{"compound": "tetragonal CoPt₂ (110) surface", "space_group": "I4/mmm", "system": "5.7 Å film", "method": "PBEsol+DMFT", "largest local d moment surviving at long times in the paramagnet [μ_B]": 1.846, "largest equal-time local magnetic moment of any d shell [μ_B]": 2.017}
{"compound": "monoclinic ordered Sn₀.₅Ge₀.₅Te", "space_group": "Pm", "system": "n-type carriers", "method": "r²SCAN + SOC", "remark": "The undoped crystal's own electrons and holes change the coefficient by 10 μV/K or more up to 10¹⁸ per cm³ at 300 K, up to 10¹⁹ at 600 K and up to 10²⁰ at 900 K, and the second set's often at heavier doping and lower temperature too. Those values, of which some even have their sign reversed, hang on the gap, and on giving electrons and holes the same relaxation time. r2SCAN usually makes a gap too narrow. HSE06 gives these bands a gap of 0.16 eV", "maximum power factor divided by relaxation time at 300 K with a Seebeck coefficient magnitude of at least 100 μV/K [×10¹⁰ W/(m K² s)]": 5.3}
{"compound": "Na2PuBr6", "space_group": "Pnnm", "method": "r²SCAN+U", "site-resolved magnetic moment (Pu) [μ_B]": 4.03}
{"compound": "tetragonal ordered Mg₀.₂Zn₀.₈Pt", "space_group": "P4/mmm", "method": "r2SCAN", "interband imaginary permittivity ε″ at 3 eV": 10, "interband imaginary permittivity ε″ at 5 eV": 6.6}
{"compound": "monoclinic Ca₂ZnF₆", "space_group": "P2₁/c", "method": "r2SCAN", "band gap Eg neglecting spin-orbit coupling (r2SCAN) [eV]": 6.25}
{"compound": "rhombohedral cadmium oxide (CdO)", "space_group": "R3m", "method": "PBEsol", "lowest q = 0 optical phonon frequency ν_opt (minus sign if imaginary) [cm⁻¹]": 36.66}
{"compound": "tetragonal HfTaAu", "space_group": "P4/nmm", "method": "r2SCAN", "crystal density [g/cm3]": 16.34, "decomposition energy (negative if stable) [meV/atom]": 36, "cohesive energy per atom [eV per atom]": 6.27, "N(EF) [per eV per atom]": 0.75}
{"compound": "LaThSc2Ge2", "space_group": "P4/mmm", "method": "r2SCAN", "crystal density [g/cm3]": 6.64, "decomposition energy (negative if stable) [meV/atom]": 32, "cohesive energy per atom [eV per atom]": 5.04, "N(EF) [per eV per atom]": 0.78}